First-principles data

Calculations on trigonal Zr2O (No. 164) with DFT (PBEsol) yield a density of states N(E) averaged over approximately E_F ± 0.2 eV of 0.329 states/eV per atom, an average Fermi velocity of 4.792 10⁵ m/s, a polycrystalline shear modulus in the Voigt-Reuss-Hill approximation of 88.42 GPa, a VRH-averaged elastic modulus E of 226.8 GPa, an elastic stiffness coefficient c11 of 306.3 GPa and an elastic stiffness coefficient c12 of 95.83 GPa.
With vdW-DF-cx, we obtain for cubic La2Au6In (No. 225) (remark: doubtful) a density of states N(E) averaged over approximately E_F ± 0.2 eV of 0.550 states/eV per atom.
Calculations on 1T-NiTe2 with rVV10 yield a density of states N(E) averaged over approximately E_F ± 0.2 eV of 0.580 states/eV per atom, an average Fermi velocity of 5.378 10⁵ m/s and a relative total energy (R-3m phase taken as zero) of -47.03 meV/atom.
With DFT (PBEsol), we obtain for tetragonal Eu2Zn7Al (No. 115) (+1% axial strain in the [110] direction) (remark: doubtful) a density of states N(E) averaged over approximately E_F ± 0.2 eV of 1.183 states/eV per atom.
With mBEEF, we obtain for tetragonal Ba2CdPb7 (No. 115) (keeping the Ba2CdIn7 lattice) a density of states N(E) averaged over approximately E_F ± 0.2 eV of 0.373 states/eV per atom.
Calculations on hexagonal Hf4AuC2P (No. 187) with r2SCAN meta-GGA yield a density of states N(E) averaged over approximately E_F ± 0.2 eV of 0.386 states/eV per atom.
With HSE06 hybrid DFT, we obtain for rhombohedral Sn2AsSe (No. 166) (keeping the Sn2AsTe lattice) a density of states N(E) averaged over approximately E_F ± 0.2 eV of 0.518 states/eV per atom.
Calculations on SrAg6As2 (P4/mmm) (at 12 GPa) with DFT (PBEsol) yield a density of states N(E) averaged over approximately E_F ± 0.2 eV of 0.344 states/eV per atom.
Calculations on the monoclinic Sr2O5I(001) surface (No. 5) (d_slab = 16.9 Å) with DFT (PBEsol) yield a density of states N(E) averaged over approximately E_F ± 0.2 eV of 0.430 states/eV per atom.
Calculations on tetragonal Pd3NiSi2 (No. 115) with HSE06 hybrid DFT (remark: doubtful) yield a density of states N(E) averaged over approximately E_F ± 0.2 eV of 0.388 states/eV per atom.
Calculations on hexagonal PtPd3 (No. 187) with HISS yield a density of states N(E) averaged over approximately E_F ± 0.2 eV of 1.201 states/eV per atom and an average Fermi velocity of 3.816 10⁵ m/s.
Calculations on NaCl-type ZnS with DFT-LDA yield a density of states N(E) averaged over approximately E_F ± 0.2 eV of 0.256 states/eV per atom and an average Fermi velocity of 3.925 10⁵ m/s.